DFT results

Q: What does HSE06 hybrid DFT give for MnGe2F6 (P21/c)?
A: The largest magnitude of the magnetisation integrated over one Mn-centred atomic sphere is 4.29 μ_B.

Q: What does HSE06 hybrid DFT give for La<sub>2</sub>FePdO<sub>6</sub> (C2/m)?
A: The largest magnitude of the magnetisation integrated over one Fe-centred atomic sphere is 3.93 μ_B and the largest magnitude of the magnetisation integrated over one Pd-centred atomic sphere is 0.45 μ_B.

Task: estimate the HSE06 hybrid DFT result for Rb<sub>3</sub>Ce(PO<sub>4</sub>)<sub>2</sub> (P-3m1).
Answer: largest magnitude of the magnetisation integrated over one Ce-centred atomic sphere 0.94 μ_B

Q: What does HSE06 hybrid DFT give for K<sub>2</sub>NF<sub>7</sub> (P-1)?
A: The largest magnitude of the magnetisation integrated over one F-centred atomic sphere is 0.49 μ_B.

Task: estimate the HSE06 hybrid DFT result for BiNiIrO6 (P42nm).
Answer: largest magnitude of the magnetisation integrated over one Ni-centred atomic sphere 1.70 μ_B, largest magnitude of the magnetisation integrated over one Ir-centred atomic sphere 0.86 μ_B and largest magnitude of the magnetisation integrated over one O-centred atomic sphere 0.15 μ_B

Task: estimate the HSE06 hybrid DFT result for AlMoO<sub>3</sub> (P2<sub>1</sub>/m).
Answer: largest magnitude of the magnetisation integrated over one Mo-centred atomic sphere 1.65 μ_B

Task: estimate the HSE06 hybrid DFT result for ScVSbO<sub>6</sub> (C2/c).
Answer: largest magnitude of the magnetisation integrated over one V-centred atomic sphere 0.80 μ_B

Q: What does HSE06 hybrid DFT give for K<sub>3</sub>IrF<sub>7</sub> (Cm)?
A: The largest magnitude of the magnetisation integrated over one Ir-centred atomic sphere is 0.54 μ_B.

Task: estimate the HSE06 hybrid DFT result for Sr<sub>2</sub>NpMoO<sub>6</sub> (P2<sub>1</sub>/c).
Answer: largest magnitude of the magnetisation integrated over one Np-centred atomic sphere 1.99 μ_B and largest magnitude of the magnetisation integrated over one Mo-centred atomic sphere 1.63 μ_B

Q: What does HSE06 hybrid DFT give for Cs<sub>2</sub>Co<sub>2</sub>Mo<sub>3</sub>O<sub>12</sub> (P2<sub>1</sub>2<sub>1</sub>2<sub>1</sub>)?
A: The largest magnitude of the magnetisation integrated over one Co-centred atomic sphere is 2.64 μ_B.

Q: What does HSE06 hybrid DFT give for Ba<sub>4</sub>LaNb<sub>3</sub>O<sub>12</sub> (Fmm2)?
A: The largest magnitude of the magnetisation integrated over one Nb-centred atomic sphere is 0.39 μ_B.

Task: estimate the HSE06 hybrid DFT result for Sr<sub>4</sub>Nb<sub>3</sub>MoO<sub>12</sub> (Im-3m).
Answer: largest magnitude of the magnetisation integrated over one Mo-centred atomic sphere 1.38 μ_B and largest magnitude of the magnetisation integrated over one Nb-centred atomic sphere 0.23 μ_B

Q: What does HSE06 hybrid DFT give for Mn<sub>3</sub>SnBr<sub>8</sub> (R-3m)?
A: The largest magnitude of the magnetisation integrated over one Mn-centred atomic sphere is 4.58 μ_B.

Q: What does HSE06 hybrid DFT give for CoP<sub>4</sub>O<sub>12</sub> (P-1)?
A: The largest magnitude of the magnetisation integrated over one Co-centred atomic sphere is 3.18 μ_B and the largest magnitude of the magnetisation integrated over one O-centred atomic sphere is 0.36 μ_B.

Task: estimate the HSE06 hybrid DFT result for K3Mn2Cl2F5 (I4/mmm).
Answer: largest magnitude of the magnetisation integrated over one Mn-centred atomic sphere 4.21 μ_B

Q: What does HSE06 hybrid DFT give for Y<sub>6</sub>BiO<sub>12</sub> (R-3)?
A: The largest magnitude of the magnetisation integrated over one O-centred atomic sphere is 0.45 μ_B.